{"compound": "eta-Sn4Au", "space_group": "Ccce, no. 68", "method": "PET-OMAD-S (machine-learned potential)", "unit cell volume (20 atoms) [Å³]": 495.9, "volume per atom [Å³]": 24.80}
{"compound": "Al2CuAg", "space_group": "Cmme, no. 67", "method": "r2SCAN", "unit cell volume (16 atoms) [Å³]": 237.2}
{"compound": "In3Zr", "space_group": "Pm-3m, no. 221", "method": "r2SCAN", "unit cell volume [Å³]": 89.64, "number of atoms in the cell": 4}
{"compound": "Cu2TlS2", "space_group": "I4/mmm", "method": "PBEsol", "unit cell volume (10 atoms) [Å³]": 181.9}